Calculated properties

TiMo3S7Se (Pm), As substituting for S (site 6 of 7), 1 in 28 by r2SCAN+D3(BJ) -> substitution energy 2.30 eV
HfCu4Zn4 (I4/mmm), Li substituting for Zn, 1 in 12 by DFT-r2SCAN -> substitution energy -0.12 eV
WC-type zirconium monotelluride, Ti-on-Zr substitution, 1 out of 18 by DFT-PBEsol -> substitution energy 0.69 eV
MgCuMn₃O₈ (C2/m, #12), Bi-on-Mn substitution (site 1 of 2), 1 out of 6 by OFR2 (remark: doubtful: it includes the strain energy of another functional's geometry) -> substitution energy 1.10 eV